Calculated properties

HgCl2 (space group P3m1) was studied in LDA, where its lowest optical phonon at the zone centre (negative if imaginary) equals 18.46 cm⁻¹.
Within rVV10, 2H-TaS2 (space group P63/mmc) (+1% biaxial strain in the (0001) plane, other dimensions held) is found to have a computed band gap of 0.00 eV.
MgNi2As2 (space group C2/m) was studied in r2SCAN, where its resistivity times mean free path along worst axis equals 15.8 ×10⁻¹⁶ Ω m².
Within r2SCAN, HfNbMn2 (space group P4/mmm) is found to have a density of states within about 0.4 eV of the Fermi level of 0.704 states/eV per atom, a spin polarisation near the Fermi level of -50.77 % and a largest spin moment on one atom of 0.569 μB.
Within r2SCAN, InRhVO6 (space group P42nm) is found to have a largest atomic moment of 0.48 μB, a magnetisation of 0.12 T, a size of the spin polarisation at Fermi level of 100 % and a lead of parallel spins over the best other order of 11 meV per magnetic atom.
Within r2SCAN, La3Pd3Ga8 (space group Immm) is found to have an absorption of a small sphere in water (400 to 700 nm) of 12 μm²/μm³ and an absorption of a small sphere in water (700 to 1350 nm) of 3.4 μm²/μm³.
ordered LaCu4Al0.5In0.5 (space group Immm) was studied in r2SCAN, where its formation energy equals -0.25 eV per atom.
Within r2SCAN, RuAsP (space group Pmn21) is found to have a largest shear thickness coupling k2 of 0.0 %, a largest clamped film e31f of 0.17 C/m² and a largest harvesting figure of 0.11 GPa.
Within PBEsol, IrAgCu2Co4 (space group P3m1) is found to have a computed band gap of 0.00 eV.
Within r2SCAN, Sr5Au6 (space group Cmmm) is found to have a volume of 28.6 Å³ per atom.
Within r2SCAN, ZnGaAlO4 (space group Imma) (300 K) is found to have a frequency below which heat is carried (50%) of 82 cm-1 and a frequency below which heat is carried (90%) of 222 cm-1.
Within PBEsol, LuScO2 (space group R-3m) is found to have an elastic constant C44 of 51.72 GPa, a Poisson's ratio (Hill average) of 0.304, a longitudinal speed of sound in a polycrystal of 5.604 km/s, a transverse speed of sound in a polycrystal of 2.971 km/s and an elastic Debye temperature of 395.5 K.
Ti4Ta2C3S3 (space group C2/c) was studied in r2SCAN, where its field gradient Vzz (Ta) equals 6.64 ×10²¹ V/m², its field gradient's asymmetry (Ta) equals 0.09, its quadrupole coupling size (Ta) equals 509 MHz and its highest NQR line (Ta) equals 109 MHz.
Within r2SCAN, YbBO3 (space group R-3c) is found to have an other spins edge below the valence band top of 0.21 eV and an other spins edge above the conduction band bottom of 4.82 eV.
Within r2SCAN, VW2B6 (space group R-3m) is found to have a density of 10.29 g/cm³, an energy above competing phases of 15 meV/atom, a cohesive energy of 6.91 eV/atom and a states at Fermi level of 0.32 per eV per atom.
BN (space group F-43m) (+0.75% shear strain between [110] and [001]) was studied in HSE06, where its mean distance to the nearest neighbour equals 1.552 Å, its shortest distance from N to its first shell of neighbours equals 1.552 Å and its longest distance from N to its first shell of neighbours equals 1.562 Å.
GdYBr6 (space group C2) was studied in r2SCAN+rVV10, where its volume equals 34.9 Å³ per atom.
Within r2SCAN, Y3CSb (space group Cmmm) is found to have a unscreened plasma energy of free electrons of 2.86 eV, a least unscreened plasma energy over polarisations of 2.53 eV, a lowest plasmon of 14.99 eV, a sunlight absorbed by an opaque piece of 58 %, a daylight through a 10 nm film of 40 % and a width of hyperbolic range of 0.00 eV.
Within r2SCAN+U, Ag6CoF12 (space group P-1) is found to have a nearest neighbours (Co–F) of 1.87 Å and a nearest neighbours (Ag–F) of 2.13 Å.
Within HSE06, Pd on Y's site in amorphous Y2O3 (mean over sites) (remark: this method missed its lab check; a learned potential made the glass) is found to have a vertical level above valence band (charge +1 to 0) of 3.67 eV, a vertical level below conduction band (charge +1 to 0) of 1.53 eV, a vertical level above valence band (charge 0 to -1) of 2.98 eV, a vertical level below conduction band (charge 0 to -1) of 2.22 eV, a vertical level above valence band (charge -1 to 0) of 0.40 eV and a vertical level below conduction band (charge -1 to 0) of 4.80 eV.
Within r2SCAN+rVV10, PbHg3Br8 (space group C2/m) is found to have an energy above hull of 32 meV/atom, a cohesive energy of 2.07 eV/atom, a density of 6.29 g/cm³ and a formation energy with spin-orbit coupling of -0.609 eV/atom.
Within r2SCAN, PdAg3 (space group I4/mmm) is found to have a bulk modulus of 121 GPa.
Electrons in Ag2SnSiS4 (space group Pmn21) was studied in r2SCAN+SOC, where its Seebeck coefficient at 600 K (doping 1e+18 per cm³) equals -637 μV/K, its Seebeck coefficient at 600 K (doping 1e+19 per cm³) equals -439 μV/K, its Seebeck coefficient at 600 K (doping 1e+20 per cm³) equals -246 μV/K and its Seebeck coefficient at 600 K (doping 1e+21 per cm³) equals -91 μV/K.
Within MACE-MPA-0 (machine-learned potential), In5N3As2 (space group R3m) is found to have an elastic constant C44 of 20.22 GPa, a Poisson's ratio (Hill average) of 0.346, a Vickers hardness (empirical estimate) of 3.870 GPa, a longitudinal speed of sound in a polycrystal of 4.236 km/s, a transverse speed of sound in a polycrystal of 2.054 km/s and an elastic Debye temperature of 249.3 K.
Within r2SCAN with HSE06 band edges, Cl on O's site in pyrite-type SnO2 (space group Pa-3) (in the growth that favours it most) (remark: further charges may be stable) is found to have a formation energy with Fermi level at valence band top (charge 0) of 2.47 eV.
Within r2SCAN, HgBeTe2 (space group I-42d) is found to have a volume of 28.2 Å³ per atom.
Within r2SCAN, Ca2NiPt4Sn3 (space group P-4m2) is found to have a colour CIELAB (L*) of 80, a colour CIELAB (a*) of -1, a colour CIELAB (b*) of 10 and a colour CIELAB (C*) of 10.
Within LDA, Ru3Rh (space group Pmm2) is found to have a computed band gap of 0.00 eV.
SrLa2Te3 (space group P-3m1) was studied in r2SCAN+rVV10, where its states at Fermi level with spin-orbit coupling equals 0.44 per eV per atom.
Mn2CoPd9 (space group I4/mmm) (I4/mmm order with 56% unlike pairs) was studied in PBEsol+DMFT, where its largest lasting moment of a d shell in the paramagnet equals 4.037 μB and its largest instantaneous moment of a d shell equals 4.122 μB.
Electrons in SnTeSe4 (space group C2/m) was studied in r2SCAN+SOC (remark: The undoped crystal's own electrons and holes change the coefficient by 10 μV/K or more up to 10¹⁸ per cm³ at 300 K, up to 10¹⁹ at 600 K and up to 10²⁰ at 900 K, and the second set's often at heavier doping and lower temperature too. Those values hang on the gap, and on giving electrons and holes the same relaxation time. r2SCAN usually makes a gap too narrow. HSE06 gives these bands a gap of 0.47 eV), where its Seebeck coefficient at 300 K (doping 1e+18 per cm³) equals -385 μV/K, its Seebeck coefficient at 300 K (doping 1e+19 per cm³) equals -250 μV/K, its Seebeck coefficient at 300 K (doping 1e+20 per cm³) equals -103 μV/K and its Seebeck coefficient at 300 K (doping 1e+21 per cm³) equals -31 μV/K.
NaAg2YCl6 (space group R-3) was studied in PBEsol, where its lowest optical phonon at the zone centre (negative if imaginary) equals 31.80 cm⁻¹, its mean electronic relative permittivity equals 3.290, its long-wavelength refractive index (mean over directions) equals 1.814 and its birefringence (extraordinary less ordinary index) equals -0.199.